Calculated properties

Within r2SCAN+rVV10, Cr2SI2 in Fddd is found to have a calculated density of 4.39 g cm⁻³, a decomposition energy ΔE$_d$ (compound minus competing phases) of 84 meV per atom and a cohesive energy of the solid of 3.33 eV/atom.
As measured, Ni3P (I-4) has a density of 7.9 g/cm³ (pycnometry). Ni3P in I-4 was studied in r2SCAN, where its calculated density equals 8.08 g cm⁻³, its decomposition energy ΔE$_d$ (compound minus competing phases) equals -16 meV per atom, its cohesive energy of the solid equals 4.77 eV/atom and its electronic density of states at the Fermi level N(E$_F$) equals 0.53 per eV per atom.
tetragonal NaGaTe2 in No. 122 was studied in PBEsol, where its calculated density equals 4.367 g cm⁻³, its average nearest-neighbor distance equals 2.737 Å, its lattice parameter a equals 7.176 Å, its lattice constant c equals 10.28 Å and its avg. NN distance at the Na site (4 neighbors) equals 3.107 Å.
In experiments on TaS2 (P-3m1), the density is 7.16 g/cm³ (1s, x-ray). In experiments on TaS2 (phase not stated), the cohesive energy is 5.87 eV per atom. 1T-TaS2 in P-3m1 was studied in r2SCAN, where its calculated density equals 6.64 g cm⁻³, its cohesive energy of the solid equals 5.80 eV/atom and its electronic density of states at the Fermi level N(E$_F$) equals 0.505 per eV per atom.
In the lab, YbI2 (hexagonal, P-3m1) shows a density of 5.8 g/cm³. Within r2SCAN+rVV10, ytterbium(II) iodide in Pnma is found to have a calculated density of 6.79 g cm⁻³, a decomposition energy ΔE$_d$ (compound minus competing phases) of 135 meV per atom and a cohesive energy of the solid of 3.33 eV/atom.
potassium germanium bromide in R$\bar{3}$ was studied in r2SCAN+rVV10, where its calculated density equals 3.27 g cm⁻³ and its cohesive energy of the solid equals 3.00 eV/atom.
Within r2SCAN, SrPd$_2$Ag$_3$ in P6/mmm is found to have a calculated density of 8.54 g cm⁻³, a decomposition energy ΔE$_d$ (compound minus competing phases) of -4 meV per atom and an electronic density of states at the Fermi level N(E$_F$) of 0.28 per eV per atom.
Sr2CaWO6 in P21/c was studied in r2SCAN, where its calculated density equals 5.93 g cm⁻³, its decomposition energy ΔE$_d$ (compound minus competing phases) equals -40 meV per atom and its cohesive energy of the solid equals 6.13 eV/atom.
Within r2SCAN+U, LaWO3 in Pnma is found to have a calculated density of 9.12 g cm⁻³ and a decomposition energy ΔE$_d$ (compound minus competing phases) of 176 meV per atom.
Within r2SCAN, CsPdAgAs$_2$ in P2$_1$/m is found to have a calculated density of 5.42 g cm⁻³, a cohesive energy of the solid of 2.95 eV/atom and an electronic density of states at the Fermi level N(E$_F$) of 0.19 per eV per atom.
Measurements on Bi2Te2S (R-3m) find a density of 7.3 g/cm³ (tetradymite). Within r2SCAN+D4, tetradymite (Bi$_2$Te$_2$S) in R$\bar{3}$m is found to have a calculated density of 7.26 g cm⁻³ and a decomposition energy ΔE$_d$ (compound minus competing phases) of -9 meV per atom.
Within r2SCAN, ReGe$_2$ in C2/m is found to have a calculated density of 11.40 g cm⁻³, a decomposition energy ΔE$_d$ (compound minus competing phases) of 34 meV per atom, a cohesive energy of the solid of 5.07 eV/atom and an electronic density of states at the Fermi level N(E$_F$) of 0.38 per eV per atom.
KHf2O3F3 in P-6 was studied in r2SCAN, where its calculated density equals 8.17 g cm⁻³, its decomposition energy ΔE$_d$ (compound minus competing phases) equals 282 meV per atom and its cohesive energy of the solid equals 6.24 eV/atom.
Within r2SCAN, TaAu4 in I4/m is found to have a calculated density of 18.61 g cm⁻³, a decomposition energy ΔE$_d$ (compound minus competing phases) of 89 meV per atom, a cohesive energy of the solid of 4.26 eV/atom and an electronic density of states at the Fermi level N(E$_F$) of 0.67 per eV per atom.
As measured, PbS (Fm-3m) has a density of 7.58 g/cm³ (galena) and a cohesive energy of 574.2 kJ/mol (298.15 K, atomisation enthalpy at 298 K). galena (lead sulfide) was studied in r2SCAN, where its calculated density equals 7.45 g cm⁻³, its decomposition energy ΔE$_d$ (compound minus competing phases) equals -367 meV per atom and its cohesive energy of the solid equals 3.55 eV/atom.
Within r2SCAN, Li2BeSi in P63/mmc is found to have a calculated density of 1.52 g cm⁻³, a decomposition energy ΔE$_d$ (compound minus competing phases) of -18 meV per atom, a cohesive energy of the solid of 3.13 eV/atom and an electronic density of states at the Fermi level N(E$_F$) of 0.09 per eV per atom.